First-principles data

rock-salt CaS (Fm-3m) | LDA (remark: of the electrons alone, at long wavelengths) | refractive index 2.32 | birefringence Δn 0.000
monoclinic double perovskite Sr2InNbO6 | LDA (remark: of the electrons alone, at long wavelengths) | refractive index 2.18 | birefringence Δn 0.0119